Simulation summary

Task: estimate the r2SCAN result for TiNb2Mn in I4/mmm.
Answer: resistivity times mean free path along worst axis 20.9 ×10⁻¹⁶ Ω m²

Q: What does r2SCAN give for Zn$_2$AgSr$_8$ in Cm?
A: The nearest neighbours (Sr–Zn) is 3.23 Å and the nearest neighbours (Sr–Ag) is 3.32 Å.

Q: What does PBEsol give for Au$_2$Nb$_3$ in I4/mmm (+2.4% (001) biaxial strain)?
A: The lowest optical phonon at the zone centre (negative if imaginary) is 93.80 cm⁻¹.

Task: estimate the r2SCAN result for PdAs$_4$ in P2$_1$/c.
Answer: mean Bader basin volume (Pd) 18.3 Å³ and mean Bader basin volume (As) 20.9 Å³

Task: estimate the PBEsol+DMFT result for FeMoCoPt in P4/mmm (2 + 2 superlattice).
Answer: calculated band gap 0.00 eV

Task: estimate the HSE06 result for TaLi$_6$Te$_4$I$_3$ in R3.
Answer: calculated least direct gap 2.74 eV

Q: What does r2SCAN+rVV10 give for Mn3VSe8 in R-3m?
A: The magnetisation is 0.46 T and the spin polarisation at Fermi level is 74 %.

Q: What does r2SCAN give for Ga$_6$LaSi in P4/mmm?
A: The formation energy is -0.27 eV/atom.

Task: estimate the r2SCAN+U result for olivine NiLiAsO$_4$.
Answer: rms displacement at 298 K (As, a) 0.064 Å, rms displacement at 298 K (As, b) 0.067 Å, rms displacement at 298 K (As, c) 0.059 Å, rms displacement at 298 K (O, a) 0.085 Å, rms displacement at 298 K (O, b) 0.087 Å and rms displacement at 298 K (O, c) 0.076 Å

Task: estimate the r2SCAN result for RuNiMnSi in F$\bar{4}$3m.
Answer: bulk modulus 220 GPa

Task: estimate the r2SCAN with HSE06 band edges result for the Pd self-interstitial (Pd$_{\mathrm{i}}$) in PdCdF$_6$ in R$\bar{3}$ (remark: further charges may be stable).
Answer: unpaired electrons (charge +3) 1, unpaired electrons (charge +2) 2, unpaired electrons (charge +1) 3 and unpaired electrons (charge 0) 2

Task: estimate the r2SCAN result for trigonal LaSnSbO6 in P312.
Answer: refractive indices for light polarised (across c) 1.946 and refractive indices for light polarised (along c) 1.869